compound  symmetry  system  functional  harmonic heat capacity at 298 K by a learned potential [J/(mol K)]  observed
Ca3Pd4Ge4  Immm  -  a learned potential, harmonic, at constant volume, without any electrons' part, on a structure that the potential relaxed and DFT didn't  261  -
MgWO4 (magnesium tungstate)  P-1  -  a learned potential, harmonic, at constant volume, without any electrons' part, on a structure that the potential relaxed and DFT didn't  107.4  MgWO4 (monoclinic, P2/c): heat capacity = 109.14 J/(mol K) (298.15 K)
NF3 (nitrogen trifluoride)  P63mc  -  a learned potential, harmonic, at constant volume, on a structure that the potential relaxed and DFT didn't  69.2  -
MgCa2O3  Pmn21  -  PET-MAD, harmonic, at constant volume, on a structure that the potential relaxed and DFT didn't  120.6  -
InSiPS2  P63mc  -  PET-MAD, harmonic, at constant volume, on a structure that the potential relaxed and DFT didn't  107.0  -
Ta5CuGe3  P63/mcm  element: Ge  a learned potential, harmonic, at constant volume, without any electrons' part, on a structure that the potential relaxed and DFT didn't  212.4  -
ZrNiMgO4  P2  -  PET-OMat, harmonic, at constant volume, on a structure that the potential relaxed and DFT didn't  137.9  -
Bi7FeSb24Se48  Cm  element: Fe  a learned potential, harmonic, at constant volume, without any electrons' part, on a structure that the potential relaxed and DFT didn't  1936  -
nickeline (nickel arsenide) (NiAs)  -  element: Ni  a learned potential, harmonic, at constant volume, without any electrons' part, on a structure that the potential relaxed and DFT didn't  46.8  -
Mn8Sb16O33  P1  -  a learned potential, harmonic, at constant volume, on a structure that the potential relaxed and DFT didn't  1134  -
TaY2O5  P-1  -  PET-MAD, harmonic, at constant volume, on a structure that the potential relaxed and DFT didn't  156.8  -
WVKO6  Cc  -  a learned potential, harmonic, at constant volume, without any electrons' part, on a structure that the potential relaxed and DFT didn't  167.4  -